Compound, Symmetry, Case, experiment, Functional, Remark, Result
Sn5Ba3, "Cmcm, #63", +2% (001) biaxial strain, -, r²SCAN, -, d_max from Ba to its first coordination shell 4.017 Å; out-of-plane strain normal to (001) -0.952 %
ZnPd3B, "Cc, #9", -, -, r²SCAN, -, ⟨ε2^inter⟩ (800–2500 nm) 32
YBa2F7, "Pnma, #62", -, -, r²SCAN, -, electron effective mass me* along the a direction 0.55 mₑ; effective mass of electrons along the crystallographic c axis 0.61 mₑ; electron effective mass along the b axis 0.61 mₑ
CrP2O7, "P-1, #2", -, -, HSE, -, computed direct band gap 4.54 eV
Ca5Te4Se, "Immm, #71", for T = 600 K, -, r²SCAN+rVV10, -, phonon frequency below which 50% of the heat is carried 44 cm^-1; phonon frequency below which 90% of the heat is carried 85 cm^-1
AlLaO3, "P21/m, #11", -, AlLaO3 (perovskite): band gap = 5.6 eV (d-state bandgap), WC, -, computed band-gap energy 4.3 eV
wurtzite BeSe, P63mc, "N on Se's site, in the growth that favours it most", -, r²SCAN with HSE06 band edges, -, "defect formation energy ΔHD,q (q = 0, EF = EV) 2.46 eV; defect formation energy ΔHD,q (q = -1, EF = EV) 2.65 eV"
monoclinic ZrO2, "P21/c, #14", (C_O + F_i) complex, -, PBE0, C_O–F_i(0) can rearrange into a lower defect; the host may rearrange around C_O–F_i(0); C_O–F_i can rearrange into a lower defect; F_i can rearrange into a lower defect, "Eb ((C_O-F_i)⁰ from C_O⁺¹ + F_i⁻¹, isolated defects minus complex) 1.89 eV"